Crystal & Space group & Method & Remark & Result \\
\hline
Pt$_{3}$Zn$_{7}$ & Amm2, orthorhombic & PBEsol & - & volume of the conventional unit cell (Z = 2) 280.7 Å³ \\
ScSbS$_{3}$ & P2$_{1}$/m, monoclinic & r2SCAN+D3(BJ) & - & volume of the conventional unit cell (10 atoms) 231.2 Å³ \\
ZrTi$_{4}$Co & P4/mmm, tetragonal & EAM (force field) & doubtful: it relaxed to a cell whose proportions differ from the given one's by over 8% & volume of the conventional unit cell 104.5 Å³; number of formula units Z 1; volume per atom 17.42 Å³ \\
CdCoTc$_{2}$O$_{6}$ & R-3, rhombohedral & r2SCAN+U & - & volume of the conventional unit cell (hexagonal axes) 696.6 Å³; number of atoms in the cell 60 \\
BaScSi & P4/nmm, tetragonal & mBEEF & - & volume of the conventional unit cell 176.6 Å³; number of atoms in the cell 6 \\
Ca$_{2}$Al$_{2}$(B$_{2}$O$_{5}$)(BO$_{3}$)$_{2}$ & C2/c, monoclinic & r2SCAN & - & volume of the conventional unit cell 714.4 Å³; number of atoms in the cell 76; volume per atom 9.400 Å³ \\
CuTe$_{2}$I & P2$_{1}$/c, monoclinic & r2SCAN+rVV10 & - & volume of the conventional unit cell (16 atoms) 501.6 Å³ \\
LuSi & Cmcm, orthorhombic & PBEsol & - & volume of the conventional unit cell 154.9 Å³; number of atoms in the cell 8 \\
In$_{6}$P$_{3}$SbAs$_{2}$ & Cm, monoclinic & GFN1-xTB (tight binding) & - & volume of the conventional unit cell (Z = 2) 673.0 Å³ \\
Mg4MnO5 & R-3m & MACE-MPA-0 (machine-learned potential) & - & volume of the conventional unit cell (hexagonal axes, 30 atoms) 303.3 Å³ \\
LuNi4P2 & P42/mnm & r2SCAN & - & volume of the conventional unit cell 173.3 Å³; number of atoms in the cell 14 \\
K$_{2}$Li$_{2}$TiS$_{4}$ & P1, triclinic & LDA & - & volume of the conventional unit cell (Z = 2) 392.6 Å³; volume per atom 21.81 Å³ \\
K$_{2}$AuGa & R3m, rhombohedral & r2SCAN+rVV10 & - & volume of the conventional unit cell (hexagonal axes, 12 atoms) 461.5 Å³ \\
ScPt$_{3}$Al$_{2}$ & P4/mmm, tetragonal & PET-MAD-S 1.6 (machine-learned potential) & - & volume of the conventional unit cell (Z = 1) 92.72 Å³ \\
CaAl$_{2}$SnO$_{6}$ & R3, rhombohedral & PBEsol & - & volume of the conventional unit cell (hexagonal axes) 309.0 Å³; number of formula units Z 3 \\
Rb2CaEuSb2 & P-4m2 & r2SCAN+rVV10 & - & volume of the conventional unit cell (Z = 1) 250.0 Å³ \\
Ag$_{3}$NbO$_{4}$ & P2/c, monoclinic & r2SCAN & - & volume of the conventional unit cell (16 atoms) 221.9 Å³ \\
Dy$_{2}$PbTe & I4$_{1}$/amd, tetragonal & r2SCAN+rVV10 & - & volume of the conventional unit cell (Z = 4) 475.2 Å³; volume per atom 29.70 Å³ \\
Li$_{5}$VO$_{5}$ & C2/m, monoclinic & r2SCAN+D3(BJ)-ATM & - & volume of the conventional unit cell (22 atoms) 189.4 Å³; volume per atom 8.610 Å³ \\
LiMgPdSb & F-43m, cubic & PBE & - & volume of the conventional unit cell (16 atoms) 290.7 Å³ \\
ZrTaSi & P4/nmm & HSE06 & - & volume of the conventional unit cell (Z = 2) 108.4 Å³ \\
Ca$_{2}$LaGaCu$_{2}$Se$_{6}$ & Pm, monoclinic & HSE06 & - & volume of the conventional unit cell (12 atoms) 286.4 Å³ \\
TiW & Cmme, orthorhombic & PET-OMat-S (machine-learned potential) & - & volume of the conventional unit cell 132.3 Å³; number of formula units Z 4 \\
V3PN & Cmcm & r2SCAN+rVV10 & - & volume of the conventional unit cell 218.2 Å³; number of formula units Z 4; volume per atom 10.91 Å³ \\